[DFT-PBE] Tb3Ni6Al2 (No. 229): unit cell volume (44 atoms) = 709.7 Å³, volume per atom = 16.13 Å³
[DFT-r2SCAN] HfWO5 (No. 107): unit cell volume (14 atoms) = 268.4 Å³